Calculated properties

1. Ca6SeS5 [C2/m]: DFT (r2SCAN) energy above hull (E_hull) 5 meV atom⁻¹, cohesive energy of the solid 4.92 eV/atom, density 2.81 g/cm3
2. MnGaF5·2H2O [Imma]: r2SCAN+U energy above hull (E_hull) 0.0 meV atom⁻¹, density 3.18 g/cm3
3. Ba3ZrV2O9 [C2]: r2SCAN+U energy above hull (E_hull) 45 meV atom⁻¹, density 6.25 g/cm3
4. Pr4CuO7 [C2/m]: DFT (r2SCAN) (remark: 4f levels left out) energy above hull (E_hull) 2 meV atom⁻¹, density 6.90 g/cm3, net magnetic moment excluding 4f moments 0.00 μB per formula unit
5. Rb2NaP [P63/mmc]: r2SCAN+rVV10 energy above hull (E_hull) 0.0 meV atom⁻¹, cohesive energy of the solid 1.96 eV/atom, density 2.82 g/cm3
6. barium squarate [I4/mcm]: DFT (r2SCAN) energy above hull (E_hull) 320 meV atom⁻¹, cohesive energy of the solid 6.14 eV/atom, density 3.29 g/cm3
7. Ca2CoScO6 [P21/c]: r2SCAN+U energy above hull (E_hull) 99 meV atom⁻¹, density 4.17 g/cm3
8. MgSb2F12 [P-1]: r2SCAN+rVV10 energy above hull (E_hull) 0.0 meV atom⁻¹, cohesive energy of the solid 3.99 eV/atom, density 4.32 g/cm3, energy of formation including the spin-orbit interaction -2.785 eV/atom
9. TlAgF4 [Cmmm]: DFT (r2SCAN) energy above hull (E_hull) 44 meV atom⁻¹, cohesive energy of the solid 3.11 eV/atom, density 6.43 g/cm3, energy of formation including the spin-orbit interaction -1.679 eV/atom
10. C10H8ClMnN3O2 [P-1]: r2SCAN+rVV10 energy above hull (E_hull) 226 meV atom⁻¹, cohesive energy of the solid 5.12 eV/atom, density 1.81 g/cm3
11. Na6AmO6 [R-3]: DFT (r2SCAN) energy above hull (E_hull) 0.0 meV atom⁻¹, cohesive energy of the solid 3.86 eV/atom, density 4.43 g/cm3, energy of formation including the spin-orbit interaction -1.943 eV/atom
12. Nd4MnOSe6 [P63mc]: DFT (r2SCAN) (remark: 4f levels left out) energy above hull (E_hull) 18 meV atom⁻¹, density 6.56 g/cm3, net magnetic moment excluding 4f moments 0.00 μB per formula unit
13. Ba2MgPt [P3m1]: r2SCAN+rVV10 energy above hull (E_hull) 108 meV atom⁻¹, cohesive energy of the solid 3.55 eV/atom, density 5.05 g/cm3, energy of formation including the spin-orbit interaction -0.423 eV/atom
14. Ag6SeSF2 [P1]: DFT (r2SCAN) energy above hull (E_hull) 17 meV atom⁻¹, cohesive energy of the solid 2.99 eV/atom, density 7.07 g/cm3
15. C16H26FeSe2Si2 [P-1]: r2SCAN+rVV10 energy above hull (E_hull) 130 meV atom⁻¹, cohesive energy of the solid 4.44 eV/atom, density 1.71 g/cm3
16. K4Cd2PbSn [Amm2]: DFT (r2SCAN) energy above hull (E_hull) 0.0 meV atom⁻¹, cohesive energy of the solid 1.74 eV/atom, density 3.83 g/cm3, energy of formation including the spin-orbit interaction -0.292 eV/atom
17. Ag2PoS3 [Cc]: DFT (r2SCAN) energy above hull (E_hull) 0.0 meV atom⁻¹, cohesive energy of the solid 2.89 eV/atom, density 6.28 g/cm3, energy of formation including the spin-orbit interaction -0.041 eV/atom
18. GdAgTe2 [P-421m]: r2SCAN+rVV10 energy above hull (E_hull) 1 meV atom⁻¹, cohesive energy of the solid 4.18 eV/atom, density 7.25 g/cm3, energy of formation including the spin-orbit interaction -1.052 eV/atom [expt.: GdAgTe2 (tetragonal, GdAgTe2 type): density 7.02 g/cm³ (X-ray)]
19. LaLu3S6 [P21/m]: DFT (r2SCAN) energy above hull (E_hull) 0.0 meV atom⁻¹, cohesive energy of the solid 5.85 eV/atom, density 6.20 g/cm3
20. CaCrP2O7 [P-1]: r2SCAN+U energy above hull (E_hull) 15 meV atom⁻¹, density 3.37 g/cm3
21. ZnCr2Se2S2 [F-43m]: DFT (r2SCAN) energy above hull (E_hull) 11 meV atom⁻¹, cohesive energy of the solid 3.73 eV/atom, density 4.82 g/cm3
22. copper oxyselenite [P213]: r2SCAN+U energy above hull (E_hull) 2 meV atom⁻¹, density 5.03 g/cm3
23. CsPdGaF6 [P312]: DFT (r2SCAN) energy above hull (E_hull) 25 meV atom⁻¹, cohesive energy of the solid 3.90 eV/atom, density 4.16 g/cm3
24. stronalsite (Na2SrAl4Si4O16): DFT (r2SCAN) energy above hull (E_hull) 0.0 meV atom⁻¹, cohesive energy of the solid 6.18 eV/atom, density 2.91 g/cm3 [expt.: density 2.95 g/cm³ (stronalsite, minor Ba present, specific gravity)]
25. Bi2CuO3(SO4) [C2/c]: DFT (r2SCAN) energy above hull (E_hull) 2 meV atom⁻¹, cohesive energy of the solid 4.19 eV/atom, density 6.91 g/cm3, energy of formation including the spin-orbit interaction -1.263 eV/atom
26. C5H11NO2S [P21]: r2SCAN+rVV10 energy above hull (E_hull) 98 meV atom⁻¹, cohesive energy of the solid 4.27 eV/atom, density 1.43 g/cm3
27. BiMg2AlO6 [R3]: DFT (r2SCAN) energy above hull (E_hull) 50 meV atom⁻¹, cohesive energy of the solid 4.95 eV/atom, density 5.97 g/cm3, energy of formation including the spin-orbit interaction -2.271 eV/atom
28. Al4SnS7 [Pmn21]: DFT (r2SCAN) energy above hull (E_hull) 8 meV atom⁻¹, cohesive energy of the solid 4.32 eV/atom, density 2.62 g/cm3, energy of formation including the spin-orbit interaction -1.125 eV/atom
29. AuAsOS [P21]: DFT (r2SCAN) energy above hull (E_hull) 65 meV atom⁻¹, cohesive energy of the solid 3.57 eV/atom, density 5.78 g/cm3, energy of formation including the spin-orbit interaction -0.536 eV/atom
30. C7H6ClN5Zn [Cc]: r2SCAN+rVV10 energy above hull (E_hull) 230 meV atom⁻¹, cohesive energy of the solid 4.84 eV/atom, density 1.89 g/cm3
31. Cs2RbHgCl5 [Cmc21]: r2SCAN+rVV10 energy above hull (E_hull) 43 meV atom⁻¹, cohesive energy of the solid 2.90 eV/atom, density 4.02 g/cm3, energy of formation including the spin-orbit interaction -1.824 eV/atom
32. Rb2Re3Se6 [C2/c]: r2SCAN+rVV10 energy above hull (E_hull) 0.0 meV atom⁻¹, cohesive energy of the solid 4.60 eV/atom, density 7.23 g/cm3, energy of formation including the spin-orbit interaction -0.768 eV/atom